[HSE06] hydrogen on an interstitial interface site of a CoSi2(110) film on Si(110), impurity sheet density 1.59×10¹⁴ cm⁻² (remark: an idealized interface; the same calculation in r2SCAN failed its lab check): Schottky barrier height change for electrons relative to the clean interface = 0.11 eV
[HSE06] Pt_Ni at the NiGe(001)/Ge(001) interface, impurity sheet density 1.03×10¹⁴ cm⁻² (remark: the Fermi level reaches a band edge; a coarse k-mesh; an idealized interface; the same calculation in r2SCAN failed its lab check): Schottky barrier height change for electrons relative to the clean interface = -0.01 eV